Simulation summary

compound  space group  case  theory  remark  result
RuCoSi  P4/nmm  -3% biaxial strain in the (001) plane  GGA-PBEsol  -  density of states within about 0.2 eV of the Fermi energy 1.266 states/eV per atom; DOS spin polarization near EF -10.52 %; largest local magnetic moment (spin contribution) 0.326 μB; total energy per atom referenced to zero strain 29.18 meV atom⁻¹; half-trace of the in-plane stress tensor (compression negative) -13.15 GPa
In3AlO6  R-3  Cl dopant on an O site (ClO), 18f (0.02, 0.2, 0.4)  r2SCAN with HSE06 band edges  further charges may be stable  (0/+1) level relative to the valence band maximum 3.31 eV; (0/+1) level's depth below the conduction band minimum 0.03 eV
perovskite YRuO3  -  -  r2SCAN shifted to the HSE06 gap  -  calculated absorption onset relative to the band gap 0.04 eV; energy at which direct absorption first reaches 10 per micrometre 1.96 eV; direct contribution to the absorption coefficient at 589 nm 42 per μm; ideal solar cell efficiency η (thickness L = 0.5 μm, direct absorption) 25.4 %
monoclinic Ga2Se3  -  -  HSE06 with spin-orbit coupling where it matters, over all directions  -  effective mass of electrons 0.19 m₀
Ti4B2N3  P-3m1  -  r2SCAN meta-GGA  -  cell volume per atom 9.2 Å³ per atom
Ag2MgTiSe4  I-4  -  r2SCAN+rVV10 shifted to the HSE06 gap  -  long-wavelength limit of the optical refractive index n∞ 2.65; high-frequency dielectric constant 7.00; optical constant n at 589 nm 3.10; optical anisotropy Δn in the long-wavelength limit 0.065; 589 nm birefringence 0.087; energy at which direct absorption first reaches 1 per micrometre 2.40 eV
NiIr2Pt  I-4m2  -  r2SCAN meta-GGA  -  imaginary dielectric function ε2 (interband only) at 0.5 eV 129; imaginary dielectric function ε2 (interband only) at 0.75 eV 96; imaginary dielectric function ε2 (interband only) at 1 eV 80; imaginary dielectric function ε2 (interband only) at 1.25 eV 78; imaginary dielectric function ε2 (interband only) at 1.5 eV 62; imaginary dielectric function ε2 (interband only) at 2 eV 40
Hf3Ni2PdAl3  P-62m  -  r2SCAN meta-GGA  -  D(EF) with spin-orbit interaction 0.36 per eV per atom
Rb2WCl6  C2/m  (20-1) face, outermost layer RbCl3, subsurface W, from the bulk band edges  r2SCAN+U+rVV10  -  E_vac − E_CBM 4.40 eV
Bi(0001) deposited on ZrSi2(001)  -  -  r2SCAN+rVV10  -  ideal work of separation (W_sep) 0.80 J/m^2; work of adhesion (capped at twice the metal surface energy) 0.62 J/m^2; θc 0 degrees; interfacial separation 2.45 Å
HfMnAs  P21/m  -  r2SCAN meta-GGA  -  mean atoms-in-molecules (AIM) charge on Hf 1.43 e; mean atoms-in-molecules (AIM) charge on Mn 0.18 e; mean atoms-in-molecules (AIM) charge on As -1.62 e
Ruddlesden–Popper Sr4Cr3O10  -  N dopant on an O site (NO) (site 2 of 4), 10% N substitution  optPBE-vdW  not the ground state  density of states within about 0.4 eV of the Fermi energy 0.372 states/eV per atom; DOS spin polarization near EF 89.16 %; total spin magnetic moment of the cell 4.953 μB; largest local magnetic moment (spin contribution) 2.025 μB